Computed values

We ran r2SCAN on Zr6FeSi2 in P-62m and found that its density of states at the Fermi energy is 0.94 per eV per atom.
We ran r²SCAN+rVV10 on Sn3AsTeS in P21/m and found that its stiffness coefficient c44 is 16.3 GPa, its stiffness coefficient c55 is 4.1 GPa, its stiffness coefficient c66 is 21.0 GPa, its stiffness coefficient c15 is -0.5 GPa, its stiffness coefficient c25 is 0.5 GPa and its stiffness coefficient c35 is 3.1 GPa.
We ran r²SCAN+rVV10 on the SrBi3 (1 0 0) surface in Pm-3m (outermost layer half a plane of Bi, subsurface SrBi) and found that its WF is 4.1 eV.
We ran HSE06 on K2Cd2TeSe2 in C2/m and found that its computed smallest direct gap is 1.14 eV, its computed energy gap including spin-orbit interaction is 1.06 eV and its computed SOC-corrected minimum direct gap is 1.09 eV.
When the Sr3Ti2O5F4 (1 0 1) surface in I4/mmm (outermost layer F, subsurface TiO, from the bulk band edges) is calculated with HSE06, the surface ionisation energy is 7.3 eV.
When Zr2CuGe in P4/mmm is calculated with PBEsol, the mean atomic volume is 17 Å³/atom.
When Ru4Ir3 in P63/m is calculated with r2SCAN, the Ru 4d electron count per atom (filled states) is 7.1, the occupied Ru 4d band centre relative to EF is -3.48 eV, the Ir 5d electron count per atom (filled states) is 7.8 and the occupied Ir 5d band centre relative to EF is -4.13 eV.
When ScNiGa2 in Cmcm is calculated with r2SCAN, the mean CLTE (100 K) is 7.8 ×10⁻⁶ K⁻¹, the mean CLTE (200 K) is 11.4 ×10⁻⁶ K⁻¹, the mean CLTE (300 K) is 12.4 ×10⁻⁶ K⁻¹, the mean CLTE (400 K) is 12.8 ×10⁻⁶ K⁻¹, the mean CLTE (500 K) is 13.0 ×10⁻⁶ K⁻¹ and the mean CLTE (700 K) is 13.1 ×10⁻⁶ K⁻¹.
When the Ca2MgMoO6 (0 0 1) surface in P21/c (outermost layer Ca2O2, subsurface 2 O and, on the other side, outermost layer 2 O, subsurface MgMo) is calculated with r2SCAN, the average surface energy is 1.27 J/m^2, the height of occupied surface states above the valence-band maximum (VBM) is 0.78 eV and the average of the principal surface stresses (mean of both faces, tension positive) is 1.0 N/m.
When CaCo2B6 in Immm is calculated with r2SCAN, the Ca 3d partial density of states at the Fermi level per eV per Ca atom is 0.060, the Co 3d partial density of states at the Fermi level per eV per Co atom is 0.49 and the B 2p partial density of states at the Fermi level per eV per B atom is 0.11.
We ran HSE06 on Mg2ZrRh in P4mm and found that its DOS within ~0.4 eV of EF is 0.472 states/eV per atom.
When Ruddlesden-Popper Ba2SnO4 (at 600 K) is calculated with r2SCAN, the phonon thermal conductivity is 3.0 W/mK, the lattice thermal conductivity κ_pure of isotopically pure material is 3.0 W/mK, the lattice thermal conductivity of a polycrystal with 100 nm grains is 2.3 W/mK, the thermal diffusivity due to phonons is 1.2 mm²/s, the isochoric volumetric heat capacity is 2.41 MJ/(m³ K) and the heat-capacity-weighted relative anharmonic linewidth (% of phonon frequency) is 5.4.